Simulation summary

Task: estimate the r2SCAN result for Cr2Ru3Ir3 intermetallic in Pm, #6.
Answer: average atomic basin volume of chromium from Bader analysis 9.1 Å³, average atomic basin volume of ruthenium from Bader analysis 13.9 Å³ and average atomic basin volume of iridium from Bader analysis 16.2 Å³

Task: estimate the r2SCAN result for YCo4Si6 (yttrium cobalt silicide) in I-42m, #121.
Answer: average atomic basin volume of yttrium from Bader analysis 13.5 Å³, average atomic basin volume of cobalt from Bader analysis 13.0 Å³ and average atomic basin volume of silicon from Bader analysis 14.0 Å³